Calculated properties

1. Ba$_{2}$PdAl$_{2}$Si$_{3}$S$_{12}$ (space group I4/mcm, No. 140), phosphorus at the sulfur position: the study of a defect (r²SCAN, against HSE06's band edges) formation energy of the defect with the Fermi level at mid-gap, under growth conditions that favour it 2.36 eV, peak position of the acceptor luminescence band 1.18 eV, classical barrier for nonradiative carrier capture 0.73 eV
2. InAl$_{3}$Sb$_{3}$As (space group Pmc2$_{1}$, No. 26), interstitial hydrogen atom: the study of a defect (r²SCAN, against HSE06's band edges) formation energy of the defect with the Fermi level at mid-gap, under growth conditions that favour it 1.30 eV
3. palmierite-type Sr$_{3}$(PO$_{4}$)$_{2}$, interstitial gold atom: the study of a defect (r²SCAN, against HSE06's band edges) formation energy of the defect with the Fermi level at mid-gap, under growth conditions that favour it 5.80 eV, mid-gap formation enthalpy ΔH$_{f}$ of the Au interstitial (Δμ_Au = 0 relative to the element) 5.80 eV
4. ZrSnO$_{4}$ (space group Cmmm, No. 65), copper at the tin position: the study of a defect (r²SCAN, against HSE06's band edges) formation energy of the defect with the Fermi level at mid-gap, under growth conditions that favour it 2.20 eV